Within HSE, lithium holmium tetrafluoride (I41/a) (remark: 4f moments left out) is found to have a total magnetic moment of 0.00 μB/formula unit.
Mo3Te2S4 (Cmcm) was studied in r2SCAN+rVV10, where its total magnetic moment equals 0.00 μB/formula unit.
Within r2SCANh, wurtzite GaN (P63mc) is found to have a total magnetic moment of 0.00 μB/formula unit.
Fe9PtPd2 (P4/mmm) was studied in GGA-PBEsol (remark: another spin order may be lower), where its total magnetic moment equals 25.08 μB/formula unit.
RbAuSe (Pmma) was studied in r2SCAN+rVV10, where its total magnetic moment equals 0.00 μB/formula unit.
Within r²SCAN, Y4O4TeF2 (I4/mmm) is found to have a total magnetic moment of 0.00 μB/formula unit.
Ni2CrS4 (Imma) was studied in r²SCAN, where its total magnetic moment equals 2.09 μB/formula unit.
ZrTiAl2 (P4/mmm) was studied in r²SCAN (remark: the magnetic order is undecided), where its total magnetic moment equals 0.18 μB/formula unit.
Within r2SCAN+U, Mg30CoFeO32 (P4/mmm) (remark: the magnetic order is undecided) is found to have a total magnetic moment of 1.00 μB/formula unit.
Within r²SCAN, NiAuIn4 (P4/mmm) is found to have a total magnetic moment of 0.00 μB/formula unit.
Within r²SCAN, PdPbBi (F-43m) is found to have a total magnetic moment of 0.00 μB/formula unit.
Li7Ir2 (P-3m1) was studied in r²SCAN, where its total magnetic moment equals 0.00 μB/formula unit.
Within r²SCAN, Li4MnPu3Se8 (R-3m) is found to have a total magnetic moment of 19.00 μB/formula unit.
Cu6GeWS8 (F-43m) was studied in r²SCAN, where its total magnetic moment equals 0.00 μB/formula unit.
CuGaCr4Te8 (F-43m) was studied in r2SCAN+rVV10, where its total magnetic moment equals 11.9 μB/formula unit.
Ta2CrOs (Fm-3m) was studied in r²SCAN, where its total magnetic moment equals 0.00 μB/formula unit.